Calculated properties

formula; symmetry; theory; spin-phonon shift Δωs-ph at q = 0 [cm^-1]; minimum zone-centre optical phonon frequency over the two magnetic orderings [cm^-1]
monoclinic Fe8Ti3O18; No. 12; r2SCAN+U; 44; 41